r2SCAN meta-GGA run on half-Heusler TiPtGe (F-43m) finished: largest component of the Pockels tensor = 0.55 pm/V, max. electro-optic FOM (n³r) = 40.4 pm/V, largest n³r divided by the dielectric constant along the field = 1.80 pm/V, refractive index (RI) = 4.177